Cu2Pd3Ca [No. 191] by DFT (r2SCAN) -> absolute value of eQV_zz/h at the palladium nucleus 118 MHz, position of the highest-frequency peak in the palladium NQR spectrum 32.9 MHz, copper electric field gradient (V_zz) -4.70 ×10²¹ V/m², quadrupole asymmetry parameter for copper 0.00, absolute value of eQV_zz/h at the copper nucleus 25.0 MHz, position of the highest-frequency peak in the copper NQR spectrum 12.5 MHz
LaNiSn3 [I4mm] by DFT (r2SCAN) -> bulk elastic modulus 75 GPa
Pd2SrSbAs [No. 139] by DFT (r2SCAN) (remark: metallic, and in good metals electrons carry most of the heat) -> B/G 2.80, longitudinal sound velocity v_L 4.12 km s⁻¹, transverse speed of sound 2.03 km s⁻¹, Debye-averaged speed of sound 2.28 km s⁻¹, Debye temperature 242 K, amorphous limit of the lattice thermal conductivity 0.58 W m-1 K-1
InHgAsSe [No. 160], V_Se center by r2SCAN+rVV10 with HSE06 band edges (remark: further charges may be stable) -> transition level ε(+2/+1) measured from the VBM 0.19 eV, transition level ε(+2/+1) measured down from the CBM 0.01 eV, transition level ε(+1/0) measured from the VBM 0.20 eV, transition level ε(+1/0) measured down from the CBM 0.00 eV